First-principles data

## C12H15ClFN in P21
r2SCAN+rVV10 results
volume: 9.7 Å³ per atom

## disodium tetrasulfide in I-42d, No. 122
r2SCAN results
formation energy: -0.71 eV per atom
measured: formation enthalpy -99 kcal/mol for Na2S4, or -0.716 eV/atom